PBEsol predicts that hafnium mononitride (P6_3/mmc, #194) has a unit cell volume (4 atoms) of 45.75 Å³.